Simulation summary

r2SCAN meta-GGA run on ye'elimite (tetracalcium trialuminate sulfate) (I-43m, no. 217) finished: largest electrons' part of the Pockels coefficient = 0.26 pm/V, refractive index = 1.599 [experimental value: Ca4Al6O12(SO4) (ye'elimite, I4132): refractive index = 1.568 (at 589 nm)]
r2SCAN meta-GGA run on Ba3LaTa3O12 (R3m, no. 160) finished: largest electrons' part of the Pockels coefficient = 0.42 pm/V